Calculations on GeW2O7 in P-1 with r2SCAN yield a volume of the unit cell of 429.2 Å³, a number of atoms in the cell of 40 and a volume per atom of 10.73 Å³.
With r²SCAN-L, we obtain for AlCrN2Zr4 in #187 (remark: doubtful) a volume of the unit cell of 125.9 Å³ and a number of formula units Z of 1.
Calculations on K2LiTa6O12(PO4)3 in P1 with HSE06 yield a volume of the unit cell of 528.8 Å³, a number of formula units Z of 1 and a volume per atom of 14.69 Å³.
With r2SCAN, we obtain for Ge6Nb2Ta in #21 a volume of the unit cell of 290.1 Å³ and a number of formula units Z of 2.
With PBEsol, we obtain for radium telluride (RaTe) in #225 a volume of the unit cell of 364.4 Å³ and a number of atoms in the cell of 8.
With PBEsol, we obtain for AlGaP2 in #156 a volume of the unit cell (4 atoms) of 81.18 Å³.
Calculations on CsI4MgRb in #65 with r2SCAN yield a volume of the unit cell (28 atoms) of 1272 Å³.
Calculations on Cr9MoW3 in #160 with HSE06 yield a volume of the unit cell (hexagonal axes, 39 atoms) of 493.8 Å³ and a volume per atom of 12.66 Å³.
With rVV10, we obtain for IrNa2Ni in #160 a volume of the unit cell (hexagonal axes) of 229.8 Å³ and a number of formula units Z of 3.
Calculations on Al3As6B2Ga in #8 with PET-OMat-S (machine-learned potential) yield a volume of the unit cell (24 atoms) of 482.2 Å³.
Calculations on CoTa2 in #140 with PBEsol yield a volume of the unit cell (12 atoms) of 180.7 Å³.
Calculations on GeKPRh2 in #62 with r²SCAN+rVV10 yield a volume of the unit cell of 410.0 Å³, a number of formula units Z of 4 and a volume per atom of 20.50 Å³.
With r²SCAN+rVV10, we obtain for CaInI2Br in P21/m a volume of the unit cell (10 atoms) of 387.1 Å³ and a volume per atom of 38.71 Å³.
Calculations on Au4LaSc2Si4Y in #12 with PBEsol yield a volume of the unit cell (Z = 2) of 463.4 Å³ and a volume per atom of 19.31 Å³.
With LDA, we obtain for GeSi5 in #156 a volume of the unit cell of 121.6 Å³ and a number of formula units Z of 1.
With PBEsol, we obtain for Co3CuNi4 in P2/m a volume of the unit cell (8 atoms) of 84.05 Å³.